DFT results

formula & space group & system & method & result \\
\hline
CrB-type YGe & - & ε_[100] = -2.4%, uniaxial & DFT-HSE06 & lowest optical phonon at the zone centre (negative if imaginary) 112.1 cm⁻¹ \\
PbBeSb$_{2}$ & I$\bar{4}$2d & ε$_{biax}$ = +1% in the (100) plane & PET-OMAD-S (machine-learned potential) & lowest optical phonon at the zone centre (negative if imaginary) 43.84 cm⁻¹ \\
hexagonal CoNiP & P-62m & - & DFT-PBEsol & lowest optical phonon at the zone centre (negative if imaginary) -29.37 cm⁻¹ \\
TeF$_{6}$ & Im$\bar{3}$m & under 8 GPa pressure & rVV10 & lowest optical phonon at the zone centre (negative if imaginary) -131.7 cm⁻¹ \\
Ga$_{5}$IrZr$_{3}$ & P$\bar{6}$2m & - & DFT-PBEsol & lowest optical phonon at the zone centre (negative if imaginary) 116.3 cm⁻¹; resistivity from phonons at 300 K (in the basal plane) 55.35 μΩ cm; resistivity from phonons at 300 K (along c) 37.38 μΩ cm; electron-phonon coupling constant λ 0.353; electrons' mean free path at 300 K 5.352 nm \\
Rh$_{4}$W & I4/mmm & - & DFT-PBEsol & lowest optical phonon at the zone centre (negative if imaginary) 98.39 cm⁻¹ \\
Sn$_{2}$Co$_{2}$Sr & I4/mmm & - & DFT-PBEsol & lowest optical phonon at the zone centre (negative if imaginary) 82.34 cm⁻¹ \\
anatase-type SnO2 & I41/amd & - & rigid-ion Morse (force field) & lowest optical phonon at the zone centre (negative if imaginary) 173.4 cm⁻¹ \\
ScZn2BiO6 & R3 & - & SevenNet-0 (machine-learned potential) & lowest optical phonon at the zone centre (negative if imaginary) 73.32 cm⁻¹ \\
Pd$_{3}$Pt$_{6}$ScY$_{2}$ & C2/m & - & PET-MAD-S 1.6 (machine-learned potential) & lowest optical phonon at the zone centre (negative if imaginary) 66.37 cm⁻¹ \\
Zr$_{3}$MgC & Pm$\bar{3}$m & - & WC & lowest optical phonon at the zone centre (negative if imaginary) 173.3 cm⁻¹ \\
SnLa$_{2}$SrO$_{6}$ & R3 & fixed CaLa$_{2}$SnO$_{6}$ cell & DFT-r2SCAN & lowest optical phonon at the zone centre (negative if imaginary) 97.20 cm⁻¹; mean electronic relative permittivity 4.096; long-wavelength refractive index (mean over directions) 2.024; birefringence (extraordinary less ordinary index) -0.080 \\